Simulation summary

At the r²SCAN level, crystalline Hf3ScN4 on amorphous Al2O3 with 4.5 O/nm² between them (remark: a learned potential made the glass) shows a vacuum work function of the separated metal slab of 4.954 eV.